{"compound": "Sc2ZrRh3Si3", "space_group": "Amm2", "method": "DFT-r2SCAN", "incompressibility [GPa]": 174}
{"compound": "Sc5AgAu4", "space_group": "P4/mmm, No. 123", "method": "DFT-r2SCAN", "incompressibility [GPa]": 110}
{"compound": "Ca2Au3Si", "space_group": "R-3m, No. 166", "method": "MACE-MPA-0 (machine-learned potential)", "incompressibility [GPa]": 73}
{"compound": "iron(III) selenide (Fe2Se3)", "space_group": "C2/c, No. 15", "method": "DFT-r2SCAN", "incompressibility [GPa]": 20}
{"compound": "hexagonal rhenium diboride", "method": "DFT-r2SCAN", "incompressibility [GPa]": 354, "experiment": "bulk modulus = 334 GPa"}
{"compound": "HfZrO", "space_group": "P3m1, No. 156", "method": "DFT-PBEsol", "incompressibility [GPa]": 184}
{"compound": "Sc6Pd16Al7", "space_group": "Fm-3m", "method": "DFT-r2SCAN", "incompressibility [GPa]": 140}
{"compound": "Cr2RuSe4", "space_group": "P-1", "method": "DFT-r2SCAN", "incompressibility [GPa]": 39}
{"compound": "V3GeC2", "space_group": "P63/mmc", "method": "DFT-r2SCAN", "incompressibility [GPa]": 201}
{"compound": "LiCdIrH6", "space_group": "F-43m", "method": "N12", "incompressibility [GPa]": 66}
{"compound": "Hf3ZrSn2C2", "space_group": "P3m1", "method": "DFT-r2SCAN", "incompressibility [GPa]": 145}
{"compound": "ScPdGa", "space_group": "P-6m2", "method": "DFT-PBEsol", "incompressibility [GPa]": 113}
{"compound": "BaIn4Sn2", "space_group": "P42/mnm", "method": "DFT-r2SCAN", "incompressibility [GPa]": 38}
{"compound": "V8Cr2Ir", "space_group": "C2/m, No. 12", "method": "DFT-r2SCAN", "incompressibility [GPa]": 231}
{"compound": "BaMg6Zn6", "space_group": "Immm, No. 71", "method": "DFT-r2SCAN", "incompressibility [GPa]": 50}
{"compound": "LaScZn10", "space_group": "Pmmm", "method": "DFT-r2SCAN", "incompressibility [GPa]": 88}
{"compound": "Zr3PdPt2ZnIn2", "space_group": "Amm2", "method": "DFT-r2SCAN", "incompressibility [GPa]": 145}
{"compound": "Cu3Ag2", "space_group": "P4/nmm, No. 129", "method": "DFT-r2SCAN", "incompressibility [GPa]": 128}
{"compound": "BaLu2Se3", "space_group": "P-3m1, No. 164", "method": "MACE-MPA-0 (machine-learned potential)", "incompressibility [GPa]": 62}
{"compound": "ZrPt4Se8Te2", "space_group": "P3m1", "system": "on the lattice of VPt4Se8Te2", "method": "r2SCAN+D3(BJ)", "incompressibility [GPa]": 55}
{"compound": "CaPtGa", "space_group": "P-62m, No. 189", "method": "DFT-r2SCAN", "incompressibility [GPa]": 89}
{"compound": "ZrIr2Pt", "space_group": "P4/mmm, No. 123", "method": "PET-OMat-S (machine-learned potential)", "incompressibility [GPa]": 246}
{"compound": "CaCu2Al2", "space_group": "I4/mmm, No. 139", "method": "DFT-r2SCAN", "incompressibility [GPa]": 78}
{"compound": "AuSi2P3", "space_group": "Imm2", "method": "DFT-PBEsol", "incompressibility [GPa]": 103}